{"compound": "Ca2AgBiS4", "space_group": "Fmm2, no. 42", "system": "Tb_Ca center", "method": "HSE06", "remark": "4f levels left out", "(1+/0) defect level above the top of the valence band [eV]": 1.31, "donor ionization energy (1+/0) [eV]": 0.00}
{"compound": "Sc6WO12", "space_group": "R-3, no. 148", "system": "Va_W center", "method": "r2SCAN with HSE06 band edges", "(4+/3+) defect level above the top of the valence band [eV]": 1.20, "(4+/3+) defect level below the bottom of the conduction band [eV]": 3.46, "(1-/2-) defect level above the top of the valence band [eV]": 1.98, "(1-/2-) defect level below the bottom of the conduction band [eV]": 2.68, "(2-/6-) defect level above the top of the valence band [eV]": 2.42, "(2-/6-) defect level below the bottom of the conduction band [eV]": 2.24}
{"compound": "BaAgSF", "space_group": "P4/nmm, no. 129", "system": "Va_S center", "method": "HSE06", "remark": "further charges may be stable", "(2+/0) defect level above the top of the valence band [eV]": 0.95, "(2+/0) defect level below the bottom of the conduction band [eV]": 1.58}
{"compound": "MgGeTe2", "space_group": "R-3m, no. 166", "system": "Ge_i center", "method": "r2SCAN+rVV10 with HSE06 band edges", "remark": "further charges may be stable", "(2+/1+) defect level above the top of the valence band [eV]": 0.62, "(2+/1+) defect level below the bottom of the conduction band [eV]": 0.00, "(1+/0) defect level above the top of the valence band [eV]": 0.63, "donor ionization energy (1+/0) [eV]": 0.00}
{"compound": "w-aluminum nitride", "system": "O_N–Va_Al complex", "method": "HSE06", "(1+/0) defect level above the top of the valence band [eV]": 1.18, "donor ionization energy (1+/0) [eV]": 4.42, "acceptor ionization energy (0/1-) [eV]": 1.95, "(0/1-) defect level below the bottom of the conduction band [eV]": 3.65, "(1-/2-) defect level above the top of the valence band [eV]": 2.42, "(1-/2-) defect level below the bottom of the conduction band [eV]": 3.18}
{"compound": "Zn8Se7S", "space_group": "F-43m, no. 216", "system": "Se_i center", "method": "r2SCAN with HSE06 band edges", "(2+/1+) defect level above the top of the valence band [eV]": 0.12, "(2+/1+) defect level below the bottom of the conduction band [eV]": 2.35, "(1+/0) defect level above the top of the valence band [eV]": 0.41, "donor ionization energy (1+/0) [eV]": 2.06}
{"compound": "tetradymite (Bi2Te2S)", "system": "H_i center", "method": "HSE06", "(1+/0) defect level above the top of the valence band [eV]": 0.78, "donor ionization energy (1+/0) [eV]": 0.00}
{"compound": "sinoite (disilicon dinitride oxide)", "system": "F_O center", "method": "PBE0", "(1+/1-) defect level above the top of the valence band [eV]": 4.27}
{"compound": "Ca4P6O19", "space_group": "P-1", "system": "C on O's site, site 2i at 0.39 0.73 0.72", "method": "r2SCAN with HSE06 band edges", "(1-/2-) defect level above the top of the valence band [eV]": 4.50, "(1-/2-) defect level below the bottom of the conduction band [eV]": 2.93}
{"compound": "CuGePS", "space_group": "R3m", "system": "P on S's site", "method": "r2SCAN with HSE06 band edges", "acceptor ionization energy (0/1-) [eV]": 0.13, "(0/1-) defect level below the bottom of the conduction band [eV]": 0.51}
{"compound": "monoclinic HfO2", "space_group": "P21/c", "system": "Mg on Hf's site next to Ti on Hf's site", "method": "PBE0", "remark": "Mg_Hf–Ti_Hf(-4) may not be converged", "(3-/4-) defect level above the top of the valence band [eV]": 6.04}
{"compound": "Pr5Si2O8(SeO3)3F", "space_group": "P-1, no. 2", "system": "Zr_Pr center, 2i position, fractional coordinates 0.35, 0.47, 0.26", "method": "r2SCAN with HSE06 band edges", "remark": "4f levels left out", "(1+/1-) defect level above the top of the valence band [eV]": 3.37, "(1+/1-) defect level below the bottom of the conduction band [eV]": 2.21}